## C5H6ClCrNO3 (space group Cc)
r²SCAN+rVV10 results
electric field gradient Vzz at N: 1.76 ×10²¹ V/m²
EFG asymmetry parameter η at the N site: 0.08
N quadrupolar coupling constant CQ (absolute value): 0.870 MHz
highest NQR transition frequency for N: 0.670 MHz
electric field gradient Vzz at Cr: 6.19 ×10²¹ V/m²
EFG asymmetry parameter η at the Cr site: 0.12